compound & space group & case & method & result \\
\hline
CdIn4Sb4Se & R3m, rhombohedral & at T = 600 K & r2SCAN+rVV10 & κ_L along a in a single 100 nm grain 1.8 W/mK; single-grain lattice thermal conductivity κ_l (b axis, 100 nm grain) 1.8 W/mK; intragrain lattice thermal conductivity along c for a grain size of 100 nm 1.4 W/mK \\
InPd4BiSb2 & Cm, monoclinic & ordered variant in Imm2 & HISS & density of states N(E) averaged over approximately E_F ± 0.4 eV 0.321 states/eV per atom \\
BiRuTe & P21/c & - & G0W0 with spin-orbit coupling & calculated VBM–CBM gap 0.52 eV \\
La2Cu2Ga3 & Cmcm, orthorhombic & - & r2SCAN & density of electronic states at ε_F 0.78 per eV per atom \\